r²SCAN + spin-orbit coupling predicts that electrons in the conduction band of LaP₇ in P2₁/c (remark: The undoped crystal's own electrons and holes change the coefficient by 10 μV/K or more up to 10¹⁸ per cm³ at 900 K, and the second set's often at heavier doping and lower temperature too. Those values hang on the gap, and on giving electrons and holes the same relaxation time. r2SCAN usually makes a gap too narrow. HSE06 gives these bands a gap of 1.43 eV) has a Seebeck coefficient (1e+18 cm⁻³ doping, 300 K) of -552 uV/K, a Seebeck coefficient (1e+19 cm⁻³ doping, 300 K) of -354 uV/K, a Seebeck coefficient (1e+20 cm⁻³ doping, 300 K) of -163 uV/K and a Seebeck coefficient (1e+21 cm⁻³ doping, 300 K) of -45 uV/K.
r²SCAN + spin-orbit coupling gives holes in Ba₂BiSbS₅ in Cmc2₁ (remark: The undoped crystal's own electrons and holes change the coefficient by 10 μV/K or more up to 10²⁰ per cm³ at 300 K, up to 10²⁰ at 600 K and up to 10²⁰ at 900 K, and the second set's often at heavier doping and lower temperature too. Those values hang on the gap, and on giving electrons and holes the same relaxation time. r2SCAN can close a real gap. HSE06 gives these bands a gap of 0.22 eV) a Seebeck coefficient (1e+18 cm⁻³ doping, 300 K) of 29 uV/K, a Seebeck coefficient (1e+19 cm⁻³ doping, 300 K) of 64 uV/K and a Seebeck coefficient (1e+20 cm⁻³ doping, 300 K) of 122 uV/K.
HSE06 + spin-orbit coupling gives electrons in Ca5(PO4)3F in P63/m a Seebeck coefficient (1e+18 cm⁻³ doping, 300 K) of -408 uV/K, a Seebeck coefficient (1e+19 cm⁻³ doping, 300 K) of -216 uV/K and a Seebeck coefficient (1e+20 cm⁻³ doping, 300 K) of -69 uV/K.
HSE06 + spin-orbit coupling gives electrons in the conduction band of CuGeSiP₃ in Cm a Seebeck coefficient (1e+18 cm⁻³ doping, 300 K) of -479 uV/K, a Seebeck coefficient (1e+19 cm⁻³ doping, 300 K) of -287 uV/K, a Seebeck coefficient (1e+20 cm⁻³ doping, 300 K) of -116 uV/K and a Seebeck coefficient (1e+21 cm⁻³ doping, 300 K) of -41 uV/K.
HSE06 + spin-orbit coupling predicts that electrons in the conduction band of Ba₃Y₄O₉ in R32 has a Seebeck coefficient (1e+18 cm⁻³ doping, 300 K) of -436 uV/K, a Seebeck coefficient (1e+19 cm⁻³ doping, 300 K) of -245 uV/K, a Seebeck coefficient (1e+20 cm⁻³ doping, 300 K) of -105 uV/K and a Seebeck coefficient (1e+21 cm⁻³ doping, 300 K) of -75 uV/K.
r²SCAN + spin-orbit coupling predicts that electrons in the conduction band of Ruddlesden-Popper SrSm₂Al₂O₇ has a Seebeck coefficient (1e+18 cm⁻³ doping, 300 K) of -427 uV/K, a Seebeck coefficient (1e+19 cm⁻³ doping, 300 K) of -234 uV/K, a Seebeck coefficient (1e+20 cm⁻³ doping, 300 K) of -81 uV/K and a Seebeck coefficient (1e+21 cm⁻³ doping, 300 K) of -19 uV/K.
r²SCAN + spin-orbit coupling gives electrons in the conduction band of CaSnTeO₆ in P3̄1c a Seebeck coefficient (1e+18 cm⁻³ doping, 300 K) of -386 uV/K, a Seebeck coefficient (1e+19 cm⁻³ doping, 300 K) of -197 uV/K and a Seebeck coefficient (1e+20 cm⁻³ doping, 300 K) of -60 uV/K.
r²SCAN + spin-orbit coupling predicts that holes in AgHgVO4 in C2 has a Seebeck coefficient (1e+18 cm⁻³ doping, 300 K) of 669 uV/K, a Seebeck coefficient (1e+19 cm⁻³ doping, 300 K) of 471 uV/K, a Seebeck coefficient (1e+20 cm⁻³ doping, 300 K) of 275 uV/K and a Seebeck coefficient (1e+21 cm⁻³ doping, 300 K) of 96 uV/K.
r²SCAN + spin-orbit coupling gives holes in o-lithium tetrahydridoborate a Seebeck coefficient (1e+18 cm⁻³ doping, 300 K) of 653 uV/K, a Seebeck coefficient (1e+19 cm⁻³ doping, 300 K) of 456 uV/K, a Seebeck coefficient (1e+20 cm⁻³ doping, 300 K) of 271 uV/K and a Seebeck coefficient (1e+21 cm⁻³ doping, 300 K) of 153 uV/K.
r²SCAN + spin-orbit coupling predicts that electrons in the conduction band of Ba₂SnS₄ in P2₁/c has a Seebeck coefficient (1e+18 cm⁻³ doping, 300 K) of -408 uV/K, a Seebeck coefficient (1e+19 cm⁻³ doping, 300 K) of -218 uV/K and a Seebeck coefficient (1e+20 cm⁻³ doping, 300 K) of -77 uV/K.
HSE06 + spin-orbit coupling predicts that holes in lanthanum sesquioxide (La₂O₃) in R3̄c has a Seebeck coefficient (1e+18 cm⁻³ doping, 300 K) of 723 uV/K, a Seebeck coefficient (1e+19 cm⁻³ doping, 300 K) of 524 uV/K, a Seebeck coefficient (1e+20 cm⁻³ doping, 300 K) of 329 uV/K and a Seebeck coefficient (1e+21 cm⁻³ doping, 300 K) of 152 uV/K.
HSE06 + spin-orbit coupling gives electrons in the conduction band of cesium trifluoromethanolate (CsCOF₃) in P2₁/c a Seebeck coefficient (1e+18 cm⁻³ doping, 300 K) of -414 uV/K, a Seebeck coefficient (1e+19 cm⁻³ doping, 300 K) of -222 uV/K and a Seebeck coefficient (1e+20 cm⁻³ doping, 300 K) of -73 uV/K.